DFT results

| Crystal | Space group | System | Theory | Relative coherence contribution to the lattice thermal conductivity at room temperature (BTE, r2SCAN, one element's mass changed) [%] | Γ$_{4ph}$/Γ$_{total}$ of heat-carrying phonons at room temperature (r2SCAN, BTE, mass of one element changed) [%] | Λ$_{50}$ at room temperature (phonon BTE, r2SCAN, mass of one element changed) [nm] | r2SCAN phonon thermal conductivity in the a direction at room temperature from Boltzmann transport theory with one element's mass artificially altered [W/mK] | r2SCAN lattice thermal conductivity κ$_{lat}$ in the b direction at room temperature from the Boltzmann transport equation with one element's mass altered [W/mK] | Lattice thermal conductivity along the c axis at room temperature (BTE, r2SCAN, one element's mass modified) [W/mK] |
|---|---|---|---|---|---|---|---|---|---|
| Mg$_{2}$HgCdS$_{4}$ | I$\bar{4}$2m, #121 | temperature: 300, mass of: Cd, mass: 65.4 | Boltzmann equation in r2SCAN, with Cd's mass set to 65.4 | 4.00 | 27.0 | 17.2 | 4.26 | 4.26 | 2.17 |